Calculated properties

crystal  space group  method  remark  result
CoV5  #10  HSEsol  -  unit cell volume (6 atoms) 72.22 Å³
CdB4Sn  Pmmm  PET-MAD-S 1.6 (machine-learned potential)  doubtful: it relaxed to a cell whose proportions differ from the given one's by over 8%  volume of the conventional unit cell 71.22 Å³; number of formula units Z 1; volume per atom 11.87 Å³